First-principles data

BaYZrPdAu [I4/mmm]
functional: PET-MAD, harmonic, at constant volume, on a structure that the potential relaxed and DFT didn't
lattice specific heat C$_{v}$ at 298 K (harmonic phonons, ML potential): 122.5 J/(mol K)